## Ti4PtNiAl6 (Imm2)
HSE06 results
conventional cell volume: 360.4 Å³
number of atoms in the cell: 24
volume per atom: 15.02 Å³

## Ag7Tl3Te4 (silver thallium telluride) (Pm, No. 6)
PBE results
conventional cell volume (Z = 1): 376.2 Å³

## LuSi (Cmcm)
rVV10 results
conventional cell volume (Z = 4): 161.2 Å³

## KBiTe2 (potassium bismuth telluride) (R-3m, No. 166)
PBE results
conventional cell volume (hexagonal axes): 456.5 Å³
number of formula units Z: 3

## In3Al2As4Sb (Cm)
r2SCAN results
conventional cell volume: 547.6 Å³
number of formula units Z: 2

## ordered In0.25Al0.75P0.25Sb0.75 (R3m, No. 160)
HSE06 results
conventional cell volume (hexagonal axes): 680.5 Å³
number of atoms in the cell: 24
volume per atom: 28.35 Å³

## ZrSi2 (zirconium silicide) (P6_422, No. 181)
MS0 results
conventional cell volume (Z = 3): 149.4 Å³

## Ca3Ag3PAs2 (P-6)
PBEsol results
conventional cell volume: 180.9 Å³
number of atoms in the cell: 9

## ZrSe3 (P21/m)
optB88-vdW results
conventional cell volume (8 atoms): 195.4 Å³

## YSc2AlN4 (yttrium scandium aluminum nitride) (I4/mmm, No. 139)
SevenNet-l3i5 (machine-learned potential) results
conventional cell volume (16 atoms): 188.2 Å³

## SrHOCl (P6_3mc, No. 186)
SevenNet-l3i5 (machine-learned potential) results
conventional cell volume: 153.7 Å³
number of formula units Z: 2

## LiNiO2 (lithium nickel oxide) (Imma, No. 74)
r2SCAN results
conventional cell volume: 265.9 Å³
number of atoms in the cell: 32
volume per atom: 8.310 Å³